First-principles data

compound & space group & theory & remark & maximum zone-center phonon frequency (no LO-TO splitting) [cm^-1] & experiment \\
\hline
orthorhombic indium monoselenide (InSe) & Pnnm & r²SCAN+rVV10 & without LO-TO splitting & 234 & InSe (γ (3R), R3m): highest zone-centre phonon 225 cm⁻¹ (single crystal, A1 nonpolar mode, Raman scattering) \\
Ca2PdNbO6 & P21/m & r²SCAN & without LO-TO splitting & 810 & - \\
tetragonal Mg$_3$Cu$_4$In & I4/mmm & PET-OMat-S (machine-learned potential) & without LO-TO splitting & 283 & - \\
rhombohedral Hg$_4$ZnSeTe$_4$ & R3m & r²SCAN & without LO-TO splitting & 178 & - \\
SrPbP & P4/nmm & PET-MAD-S 1.6 (machine-learned potential) & without LO-TO splitting & 311 & - \\
tetragonal NbNi$_2$Al$_5$ & I4/mmm & MACE-MPA-0 (machine-learned potential) & without LO-TO splitting & 371 & - \\
WC-type niobium mononitride & P$\bar{6}$m2 & HSEsol & without LO-TO splitting & 578 & - \\
hexagonal Sc$_3$Sn & P6$_3$/mmc & HSE06 & without LO-TO splitting & 256 & - \\
monoclinic Ti$_2$Pt$_3$ & C2/m & r²SCAN & without LO-TO splitting & 283 & - \\
orthorhombic AgAl$_3$ & Cmcm & PBEsol & without LO-TO splitting & 308 & - \\
orthorhombic LuZn$_3$Hf$_3$F$_{21}$ & Cmc2$_1$ & PBE0 & without LO-TO splitting & 661 & - \\
triclinic In$_2$SnGeAs$_2$ & P1 & MACE-MPA-0 (machine-learned potential) & without LO-TO splitting & 182 & - \\